Crystal & Space group & Case & Functional & Remark & Result \\
\hline
AlB$_{2}$GaO$_{6}$ & R-3 & electron carriers & HSE06 + SOC & - & highest power factor over relaxation time (300 K) 7.4 ×10¹⁰ W/(m K² s); highest power factor over relaxation time (600 K) 18 ×10¹⁰ W/(m K² s); highest power factor over relaxation time (900 K) 29 ×10¹⁰ W/(m K² s) \\
S$_{3}$Sb$_{8}$Se$_{9}$ & P-1 & electron carriers & r²SCAN + SOC & The undoped crystal's own electrons and holes change the coefficient by 10 μV/K or more up to 10¹⁸ per cm³ at 900 K, and the second set's often at heavier doping and lower temperature too. Those values hang on the gap, and on giving electrons and holes the same relaxation time. r2SCAN usually makes a gap too narrow. In the DFT code and without spin-orbit coupling, HSE06 gives these bands a gap of 1.48 eV & Seebeck coefficient at 600 K (doping 1e+18 per cm³) -580 μV/K; Seebeck coefficient at 600 K (doping 1e+19 per cm³) -382 μV/K; Seebeck coefficient at 600 K (doping 1e+20 per cm³) -190 μV/K; Seebeck coefficient at 600 K (doping 1e+21 per cm³) -45 μV/K \\
Sr2OsO5(OH) & P1 & - & r²SCAN shifted to the HSE06 gap & - & calculated onset above band gap 0.05 eV; onset of direct absorption at 10 per μm 2.41 eV; direct absorption at 589 nm 2.0 per μm; efficiency of an ideal solar cell 0.5 μm thick by direct absorption 20.5 % \\
Mo$_{3}$Pt$_{5}$ & Pmm2 & uniaxial strain ε = +1.2% along [100] & DFT (PBEsol) & - & calculated band gap 0.00 eV \\
Br$_{2}$Cl$_{4}$Rb$_{2}$Rh & I4/mmm & - & r²SCAN+rVV10 & - & magnetisation 0.048 T; spin polarisation at Fermi level -100 % \\
non-crystalline Hf$_{0.94}$Mg$_{0.06}$O$_{1.94}$ & - & - & r²SCAN+rVV10 & a learned potential made the glass & harmonic heat capacity (100 K) 0.116 J/(g K); harmonic heat capacity (150 K) 0.173 J/(g K); harmonic heat capacity (200 K) 0.218 J/(g K); harmonic heat capacity (250 K) 0.252 J/(g K); harmonic heat capacity (300 K) 0.277 J/(g K); harmonic heat capacity (400 K) 0.309 J/(g K) \\
Pt$_{3}$Rb$_{2}$S$_{4}$ & Fmmm & - & r²SCAN + SOC & - & undoped conductivity over relaxation time (900 K) 0.00063 ×10¹⁸ per Ω m s \\
La$_{3}$O$_{8}$Se$_{2}$Ti$_{3}$ & P2$_{1}$/m & - & r²SCAN+U & - & nearest neighbours (Ti–O) 1.78 Å; nearest neighbours (La–O) 2.36 Å; nearest neighbours (Ti–Se) 3.03 Å; nearest neighbours (La–Se) 3.06 Å \\
CNbTa & C2/m & - & r2SCAN meta-GGA & - & quadrupole coupling size (Nb) 24.0 MHz; highest NQR line (Nb) 3.99 MHz; field gradient Vzz (C) 0.00 ×10²¹ V/m² \\
YMg2Ga6 & P6/mmm & - & r2SCAN meta-GGA & - & width of hyperbolic range 0.00 eV; mean interband ε2 from 800 to 2500 nm 43 \\
Ta4Nb3 & I4/mmm & - & r²SCAN+SOC & - & formation energy 0.00 eV/atom \\
CaCo$_{2}$Zn$_{2}$(211) & I4/mmm & - & r2SCAN meta-GGA & - & surface energy 0.96 J/m2 \\